PaYNa₂S₄ in P2/m
functional: r²SCAN
E_above_hull: 46 meV/atom
crystal binding energy relative to isolated atoms: 4.96 eV/atom
density of states at the Fermi level: 0.20 per eV per atom
bare Sommerfeld coefficient: 3.84 mJ/(mol K²)
ρ: 4.47 g/cm3
SOC-corrected formation energy: -1.900 eV/atom

In₂Pt₉Cr in P4/mmm
functional: r²SCAN
E_above_hull: 3 meV/atom
crystal binding energy relative to isolated atoms: 5.35 eV/atom
density of states at the Fermi level: 1.00 per eV per atom
bare Sommerfeld coefficient: 28.3 mJ/(mol K²)
ρ: 17.94 g/cm3
SOC-corrected formation energy: -0.371 eV/atom

VAt₃ in P6₃/mcm
functional: r2SCAN+rVV10
E_above_hull: 11 meV/atom
density of states at the Fermi level: 0.85 per eV per atom
bare Sommerfeld coefficient: 8.04 mJ/(mol K²)
ρ: 7.56 g/cm3
SOC-corrected formation energy: -0.372 eV/atom

Zr5C4N in R-3m
functional: r²SCAN
E_above_hull: 10 meV/atom
crystal binding energy relative to isolated atoms: 7.59 eV/atom
density of states at the Fermi level: 0.16 per eV per atom
bare Sommerfeld coefficient: 3.8 mJ/(mol K²)
ρ: 6.67 g/cm3

Ga₂Pd₃Ba₂ in C2/m
functional: r²SCAN
E_above_hull: 97 meV/atom
crystal binding energy relative to isolated atoms: 3.77 eV/atom
density of states at the Fermi level: 0.58 per eV per atom
bare Sommerfeld coefficient: 9.59 mJ/(mol K²)
ρ: 7.26 g/cm3

ordered HgSb₀.₅P₀.₅ in R3m
functional: r2SCAN+rVV10
E_above_hull: 91 meV/atom
crystal binding energy relative to isolated atoms: 1.87 eV/atom
density of states at the Fermi level: 0.33 per eV per atom
bare Sommerfeld coefficient: 1.56 mJ/(mol K²)
ρ: 9.50 g/cm3
SOC-corrected formation energy: 0.093 eV/atom

AlGa₂Pd₄Y in R3̄m
functional: r²SCAN
E_above_hull: 62 meV/atom
crystal binding energy relative to isolated atoms: 4.53 eV/atom
density of states at the Fermi level: 0.38 per eV per atom
bare Sommerfeld coefficient: 7.12 mJ/(mol K²)
ρ: 8.48 g/cm3

In₅MgCa₄ in P4/mmm
functional: r²SCAN
E_above_hull: 46 meV/atom
crystal binding energy relative to isolated atoms: 2.70 eV/atom
density of states at the Fermi level: 0.42 per eV per atom
bare Sommerfeld coefficient: 9.8 mJ/(mol K²)
ρ: 4.66 g/cm3